Computed values

Compound	Symmetry	Theory	Result
monoclinic Y₃Sn₂Si₂	C2/m	r²SCAN	energy above hull (E_hull) 69 meV per atom; cohesive energy per atom 4.75 eV/atom; electronic DOS g(E_F) 0.44 per eV per atom; band value of the electronic specific heat coefficient 7.21 mJ/(mol K²); crystal density 5.55 g/cc; spin-orbit-corrected formation energy per atom -0.721 eV/atom
monoclinic Mg₈Zn₂Ga	C2/m	r²SCAN	energy above hull (E_hull) 33 meV per atom; cohesive energy per atom 1.83 eV/atom; electronic DOS g(E_F) 0.32 per eV per atom; band value of the electronic specific heat coefficient 8.2 mJ/(mol K²); crystal density 2.98 g/cc
Ti3MnFe2	P4/mmm	r²SCAN	energy above hull (E_hull) 10 meV per atom; cohesive energy per atom 4.62 eV/atom; electronic DOS g(E_F) 0.36 per eV per atom; band value of the electronic specific heat coefficient 5.04 mJ/(mol K²); crystal density 6.65 g/cc
orthorhombic Ba₂MgAlSi₂	Ibam	r²SCAN	energy above hull (E_hull) 63 meV per atom; cohesive energy per atom 3.53 eV/atom; electronic DOS g(E_F) 0.60 per eV per atom; band value of the electronic specific heat coefficient 8.46 mJ/(mol K²); crystal density 3.91 g/cc
monoclinic Ni₂AsP	P2₁/c	r²SCAN	energy above hull (E_hull) 51 meV per atom; cohesive energy per atom 4.26 eV/atom; electronic DOS g(E_F) 0.36 per eV per atom; band value of the electronic specific heat coefficient 3.44 mJ/(mol K²); crystal density 6.93 g/cc
monoclinic Nb₃WSe₈	Cm	r2SCAN+rVV10	energy above hull (E_hull) 12 meV per atom; cohesive energy per atom 5.09 eV/atom; electronic DOS g(E_F) 0.15 per eV per atom; band value of the electronic specific heat coefficient 4.3 mJ/(mol K²); crystal density 6.93 g/cc; spin-orbit-corrected formation energy per atom -0.893 eV/atom
tetragonal V₅CrRu₂	I4/mmm	r²SCAN	energy above hull (E_hull) 22 meV per atom; cohesive energy per atom 5.22 eV/atom; electronic DOS g(E_F) 0.39 per eV per atom; band value of the electronic specific heat coefficient 7.28 mJ/(mol K²); crystal density 8.12 g/cc
Ti2CoNi5	Pbam	r²SCAN	energy above hull (E_hull) 25 meV per atom; cohesive energy per atom 5.07 eV/atom; electronic DOS g(E_F) 0.43 per eV per atom; band value of the electronic specific heat coefficient 8.08 mJ/(mol K²); crystal density 8.18 g/cc
tetragonal CaLa₃Cu₄	P4/mmm	r²SCAN	energy above hull (E_hull) 56 meV per atom; cohesive energy per atom 3.78 eV/atom; electronic DOS g(E_F) 0.79 per eV per atom; band value of the electronic specific heat coefficient 14.96 mJ/(mol K²); crystal density 6.22 g/cc
tetragonal Ir₂NbGa	I4/mmm	r²SCAN	energy above hull (E_hull) 21 meV per atom; cohesive energy per atom 6.50 eV/atom; electronic DOS g(E_F) 0.23 per eV per atom; band value of the electronic specific heat coefficient 2.20 mJ/(mol K²); crystal density 15.12 g/cc; spin-orbit-corrected formation energy per atom -0.602 eV/atom
orthorhombic CoAuSnSe₃	Cmcm	r²SCAN	energy above hull (E_hull) 90 meV per atom; cohesive energy per atom 3.40 eV/atom; electronic DOS g(E_F) 0.28 per eV per atom; band value of the electronic specific heat coefficient 3.96 mJ/(mol K²); crystal density 7.79 g/cc; spin-orbit-corrected formation energy per atom -0.231 eV/atom
tetragonal Ti₂CrCo	P4/mmm	r²SCAN	energy above hull (E_hull) 73 meV per atom; cohesive energy per atom 4.53 eV/atom; electronic DOS g(E_F) 0.86 per eV per atom; band value of the electronic specific heat coefficient 8.08 mJ/(mol K²); crystal density 6.28 g/cc